Simulation summary

Calculations on HfNi4Si2 (space group P42/mnm) with r2SCAN yield a permittivity at 633 nm (ε1) of -6.8 and a permittivity at 633 nm (ε2) of 17.
With MS-PBEl, we obtain for LaAuGa2 (space group R-3m) ((0001) plane strained biaxially by +3%, remaining dimensions unchanged) a density of states within about 0.2 eV of the Fermi level of 0.442 states/eV per atom, a mean Fermi velocity of 5.912 10⁵ m/s, an energy relative to the unstrained cell of 26.26 meV/atom and a mean in-plane stress, positive in tension of 6.012 GPa.